* COS (space group R3m): r²SCAN+rVV10 unit cell volume (hexagonal axes, 9 atoms) 178.5 Å³
* GeNSc2 (space group P63/mmc): PBEsol unit cell volume (Z = 2) 119.9 Å³
* Cd4Mg2S3Se3 (space group P3m1): r²SCAN-L unit cell volume (Z = 1) 314.6 Å³
* K2S11Si5 (space group P1): r²SCAN+rVV10 unit cell volume (18 atoms) 412.2 Å³, volume per atom 22.90 Å³
* niobium vanadium oxide (NbVO5) (space group P21/m): r2SCAN unit cell volume (Z = 2) 183.3 Å³, volume per atom 13.10 Å³
* clinosafflorite (As2Co): PET-OMat-S (machine-learned potential) unit cell volume 188.0 Å³, number of formula units Z 4
* rock-salt SeSn (space group Fm-3m): r2SCAN unit cell volume (8 atoms) 217.7 Å³
* Th-Ir-Ga compound Th3IrGa5 (space group P-62m): r2SCAN unit cell volume 193.9 Å³, number of formula units Z 1
* C15 Co2Nb (space group Fd-3m): r2SCAN unit cell volume (24 atoms) 311.3 Å³
* calcium niobium oxide (Ca2Nb2O7) (space group C2/m): PBEsol unit cell volume 347.8 Å³, number of formula units Z 2
* hafnium tantalum carbide (HfTaC2) (space group R-3m): SevenNet-0 (machine-learned potential) unit cell volume (hexagonal axes) 142.0 Å³, number of formula units Z 3
* cadmium tin chloride (CdSnCl6) (space group R-3): PBEsol unit cell volume (hexagonal axes, 24 atoms) 583.2 Å³, volume per atom 24.30 Å³